Computed values

CaMgTi4O8 (Amm2) | SevenNet-l3i5 (machine-learned potential) | unit cell volume (28 atoms): 293.5 Å³
BaTiIr6Si4 (P6/mmm) | PET-OMAD-S (machine-learned potential) | unit cell volume (12 atoms): 193.8 Å³ | volume per atom: 16.15 Å³
TiO (P-62m) | DFT-PBEsol | cell volume V (6 atoms): 60.36 Å³
NiFe2O4 (P4122) | r²SCAN+U | unit cell volume: 291.8 Å³ | number of atoms in the cell: 28
Cu3Al2InSe6 (C2) | r²SCAN+D3(BJ) | cell volume V: 524.4 Å³ | number of atoms in the cell: 24 | volume per atom: 21.85 Å³
Fe4NiGa2 (R-3m) | DFT (r2SCAN) | unit cell volume (hexagonal axes, Z = 3): 251.9 Å³
HfPtS2Se2 (P3m1) | r²SCAN+D3(BJ) | conventional cell volume: 267.6 Å³ | number of atoms in the cell: 12
Al6As5Se (C2/m) | DFT-PBEsol | unit cell volume: 436.7 Å³ | number of formula units Z: 2